Simulation summary

[r²SCAN with HSE06 band edges] BaLa2ZnS5 in I4/mcm, missing barium atom (VBa), in the growth that favours it most (remark: further charges may be stable): formation energy E_f of the defect with charge 0 for a Fermi level at the top of the valence band = 2.60 eV, formation energy E_f of the defect with charge -2 for a Fermi level at the top of the valence band = 3.73 eV
[r²SCAN+rVV10 with HSE06 band edges] GeAsS in Pnna, Se on S's site, in the growth that favours it most (remark: further charges may be stable): formation energy E_f of the defect with charge 0 for a Fermi level at the top of the valence band = -0.04 eV
[r²SCAN with HSE06 band edges] CuGa3As2Se2 in P-4m2, missing arsenic atom (VAs), in the growth that favours it most (remark: further charges may be stable): formation energy E_f of the defect with charge +1 for a Fermi level at the top of the valence band = 2.47 eV, formation energy E_f of the defect with charge -1 for a Fermi level at the top of the valence band = 3.28 eV, formation energy E_f of the defect with charge -2 for a Fermi level at the top of the valence band = 4.50 eV, formation energy E_f of the defect with charge -3 for a Fermi level at the top of the valence band = 5.70 eV
[r²SCAN+rVV10 with HSE06 band edges] C18H15CrNO3 in P-1, S on O's site, site 2i at 0.41 0.1 0.03, in equilibrium with the phases into which the crystal would decompose: formation energy E_f of the defect with charge +1 for a Fermi level at the top of the valence band = 1.26 eV, formation energy E_f of the defect with charge 0 for a Fermi level at the top of the valence band = 0.96 eV, formation energy E_f of the defect with charge -1 for a Fermi level at the top of the valence band = 5.22 eV
[r²SCAN+rVV10 with HSE06 band edges] MgCd4S5 in R3m, hydrogen interstitial defect (H_i), in the growth that favours it most: formation energy E_f of the defect with charge +1 for a Fermi level at the top of the valence band = 0.21 eV, formation energy E_f of the defect with charge -1 for a Fermi level at the top of the valence band = 3.86 eV
[r²SCAN+rVV10 with HSE06 band edges] Ba2Sr3As4 in P21/c, O on As's site, site 4e at 0.4 0.53 0.68, in the growth that favours it most: formation energy E_f of the defect with charge -1 for a Fermi level at the top of the valence band = 2.46 eV
[r²SCAN with HSE06 band edges] Ruddlesden-Popper Ca3Ti2O7, hydrogen interstitial defect (H_i), in the growth that favours it most: formation energy E_f of the defect with charge +1 for a Fermi level at the top of the valence band = -1.98 eV, formation energy E_f of the defect with charge -1 for a Fermi level at the top of the valence band = 5.54 eV
[r²SCAN with HSE06 band edges] Ag2ScInO4 in P-3m1, missing silver atom (VAg), in equilibrium with the phases into which the crystal would decompose: formation energy E_f of the defect with charge 0 for a Fermi level at the top of the valence band = 2.36 eV, formation energy E_f of the defect with charge -1 for a Fermi level at the top of the valence band = 2.46 eV
[r²SCAN+rVV10 with HSE06 band edges] sulvanite Cu3NbTe4 in P-43m, copper self-interstitial (Cu_i), in the growth that favours it most: formation energy E_f of the defect with charge +1 for a Fermi level at the top of the valence band = -0.06 eV, formation energy E_f of the defect with charge 0 for a Fermi level at the top of the valence band = 1.18 eV
[r²SCAN with HSE06 band edges] Cu2HgSnSe3S in Cm, missing sulfur atom (VS), in the growth that favours it most (remark: further charges may be stable): formation energy E_f of the defect with charge 0 for a Fermi level at the top of the valence band = 0.98 eV
[r²SCAN+rVV10 with HSE06 band edges] HgZn2Te3 in Cc, iron replacing zinc (FeZn), site 4a at 0.0 0.42 0.0, in the growth that favours it most (remark: further charges may be stable): formation energy E_f of the defect with charge +1 for a Fermi level at the top of the valence band = 0.09 eV, formation energy E_f of the defect with charge 0 for a Fermi level at the top of the valence band = 0.40 eV, formation energy E_f of the defect with charge -1 for a Fermi level at the top of the valence band = 1.66 eV
[r²SCAN with HSE06 band edges] yavapaiite-type BaHf(PO4)2, missing barium atom (VBa), in the growth that favours it most: formation energy E_f of the defect with charge +1 for a Fermi level at the top of the valence band = 3.32 eV, formation energy E_f of the defect with charge -1 for a Fermi level at the top of the valence band = 4.69 eV, formation energy E_f of the defect with charge -2 for a Fermi level at the top of the valence band = 6.79 eV